{"compound": "SrRh2SiAs", "space_group": "I4mm", "method": "PET-OMAD-S (machine-learned potential)", "lowest optical phonon frequency at Γ (imaginary shown as negative) [cm-1]": 134.6}
{"compound": "Cu2Fe5(PO4)6", "space_group": "No. 2", "method": "r2SCAN+U", "distance to the convex hull [meV/atom]": 0.0, "ρ [g/cm^3]": 3.96}
{"compound": "Nd3NS3", "space_group": "No. 62", "method": "DFT (r2SCAN)", "electron Fröhlich coupling constant": 1.38, "e⁻ polaron binding energy [meV]": 57, "electron-polaron mass m_pol [mₑ]": 0.70, "Fröhlich polaron coupling constant for holes": 1.79, "binding energy of the hole polaron [meV]": 76, "averaged LO-phonon energy ELO [meV]": 41}
{"compound": "Cd5ZnO6", "space_group": "C2/m", "method": "SevenNet-0 (machine-learned potential)", "E_form [eV/atom]": -1.07}
{"compound": "CaMn4Al8", "space_group": "No. 139", "system": "(100) surface plane, Al-terminated, with Al and 4 Mn beneath", "method": "DFT (r2SCAN)", "electron work function [eV]": 4.43}
{"compound": "LiSrVF6", "space_group": "P312", "method": "r2SCAN + spin-orbit coupling", "spin magnetization μ₀M [T]": 0.19}
{"compound": "La2NiPd3Al2", "space_group": "No. 156", "method": "DFT (r2SCAN)", "Pd 4d PDOS per atom integrated over occupied states": 9.3, "occupied Pd 4d band center relative to the Fermi level [eV]": -3.60, "Al 3p PDOS per atom integrated over occupied states": 2.1, "occupied Al 3p band center relative to the Fermi level [eV]": -2.80}
{"compound": "amorphous Al53Y47 oxide", "method": "r2SCAN+rVV10", "remark": "a learned potential made the glass", "mass density [g/cm^3]": 4.20}